First-principles data

When AlCu4Ni2 in R3m is calculated with r2SCAN (remark: doubtful: it includes the strain energy of another functional's geometry), the ΔEf is -0.03 eV/atom.
When BaMoO3 in P4/mmm is calculated with r2SCAN+U, the normalized volume derivative of the magnetic moment, (V/M)(dM/dV) is 0.81 and the bulk modulus of elasticity is 175 GPa.